Crystal & Symmetry & System & Theory & Remark & Result \\
\hline
DyIrInGa$_4$ & P4/mmm & - & SevenNet-l3i5 (machine-learned potential) & without LO-TO splitting & ω$_{max}$(Γ) 209 cm⁻¹ \\
Hf$_2$Ge & P-62m & - & DFT (r2SCAN) & - & L* 81; colour parameter a* -7; b* value 12; chroma C* 14 \\
PdIn$_6$Ga$_2$O$_8$ & Fm-3m & holes in the valence band & HSE06 + SOC & The holes are so heavy that they may hop rather than move in bands, which the calculation assumes & thermoelectric power (TEP) at 600 K with doping of 1e+18 per cubic centimetre 882 uV/K; thermoelectric power (TEP) at 600 K with doping of 1e+19 per cubic centimetre 684 uV/K; thermoelectric power (TEP) at 600 K with doping of 1e+20 per cubic centimetre 485 uV/K; thermoelectric power (TEP) at 600 K with doping of 1e+21 per cubic centimetre 284 uV/K \\
Be_Ga at the Au(001)/GaAs(001) interface & - & 1.56×10¹⁴ cm⁻² & DFT (r2SCAN) & a nearly equal site gives another shift; an idealized interface; this method failed its lab check on Si and Ge & electron Schottky barrier height shift, doped minus undoped 0.28 eV \\
PbCdUO$_6$ & Pmma & - & DFT (r2SCAN) & - & modulus of rigidity (G) 45 GPa; elastic modulus (E) 122 GPa \\
MoCrAl & I4mm & - & DFT (r2SCAN) & - & bulk resistivity times mean free path along the axis where the product is largest 35.2 ×10⁻¹⁶ Ω m² \\
C$_{30}$H$_{26}$F$_8$N$_4$O$_2$ & P-1 & - & r2SCAN+rVV10 & - & N 2p orbital occupancy per atom 3.3; barycentre of the filled part of the N 2p band referenced to the valence band edge E$_v$ -4.90 eV; F 2p orbital occupancy per atom 5.2; barycentre of the filled part of the F 2p band referenced to the valence band edge E$_v$ -6.35 eV \\
Zr$_4$Ru$_2$N & Fd-3m & - & DFT (r2SCAN) & - & mean net atomic charge of Zr from Bader analysis 1.47 e; mean net atomic charge of Ru from Bader analysis -1.99 e; mean net atomic charge of N from Bader analysis -1.89 e \\
ScRuGe & P-62m & - & DFT (r2SCAN) & - & Sc 3d orbital occupancy per atom 1.9; occupied Sc 3d band center relative to the Fermi level -2.28 eV; Ru 4d orbital occupancy per atom 7.4; occupied Ru 4d band center relative to the Fermi level -2.43 eV; Ge 4s orbital occupancy per atom 1.3; occupied Ge 4s band center relative to the Fermi level -9.40 eV \\
BaPuTi$_2$O$_6$ & P4/mmm & - & r2SCAN+U & - & abs(C$_Q$) for Ti 6.41 MHz; max. NQR freq. (Ti) 1.37 MHz \\
Y$_4$SnGeN$_2$ & P-6m2 & neutral germanium vacancy, Ge-rich conditions & DFT (r2SCAN) & Another defect let the crystal relax to a form that is 4 meV per atom lower, so the crystal may be unstable, though in a metal so small a gain may come from the sampling of k-points & ΔE$_f$ without atomic relaxation 1.98 eV \\
C$_{10}$H$_{12}$As$_2$O$_4$ & P-1 & - & rVV10 & - & enthalpy of formation -0.27 eV atom⁻¹ \\
Co2Ta9S6 & P-62m & - & hybrid DFT (HSE06) & - & magnitude of the largest Co magnetic moment within atomic spheres 1.43 Bohr magnetons \\
Y$_2$Pd$_5$Ge$_2$ & P4/mmm & - & DFT (r2SCAN) & - & electric field gradient V$_{zz}$ at Ge 5.91 ×10²¹ V/m²; EFG asymmetry parameter η at the Ge site 0.00; abs(C$_Q$) for Ge 28.0 MHz; max. NQR freq. (Ge) 4.67 MHz \\
Sr$_3$AsP & P2$_1$/c & - & r2SCAN+rVV10 shifted to the HSE06 gap & - & refractive index at 589 nm for light polarized along b 3.41; refractive index at 589 nm at 34° to the c axis 3.48; refractive index for 589 nm light polarised at an angle of 26° to the a-axis 3.60 \\
KNiPuF$_6$ & P312 & - & r2SCAN+U & - & convex hull distance ΔE$_{hull}$ 155 meV per atom; ρ 4.75 g cm⁻³ \\